DFT results

Formula & Symmetry & Theory & Result \\
\hline
Co$_4$Mn$_3$Fe & Im-3m & DFT-r2SCAN & unit cell volume 183.4 Å³; number of atoms in the cell 16; volume per atom 11.46 Å³ \\
Li$_4$GaSbO$_6$ & C2 & DFT-r2SCAN & unit cell volume (24 atoms) 219.6 Å³ \\
GdAg$_{16}$In$_{15}$Se$_{16}$S$_{16}$ & P2 & r2SCAN+rVV10 & unit cell volume (64 atoms) 1659 Å³ \\
Sc$_5$As$_4$S & Immm & DFT-r2SCAN & unit cell volume (Z = 2) 401.0 Å³ \\